IrRbCs2O6 (Fm-3m) | DFT (LDA) | cell volume (Z = 4): 706.7 Å³
Zr3TiO8 (I-42m) | SevenNet-0 (machine-learned potential) | conventional cell volume: 274.2 Å³ | number of formula units Z: 2
B2 AgCd | SevenNet-0 (machine-learned potential) | cell volume V (2 atoms): 39.31 Å³
NbTaN (P3m1) | MACE-MPA-0 (machine-learned potential) | unit-cell volume (3 atoms): 40.11 Å³ | volume per atom: 13.37 Å³
ScTeSe4 (C2/m) | rVV10 | volume of the conventional unit cell: 323.2 Å³ | number of atoms in the cell: 12
OsCa2H6 (Fm-3m) | MACE-MPA-0+D3(BJ) (machine-learned potential) | cell volume (36 atoms): 365.6 Å³ | volume per atom: 10.16 Å³
Ga3AlN3As (P3m1) | MACE-MPA-0 (machine-learned potential) | volume of the conventional unit cell: 109.8 Å³ | number of atoms in the cell: 8
BiSeBr (P21/m) | optPBE-vdW | conventional cell volume: 201.9 Å³ | number of formula units Z: 2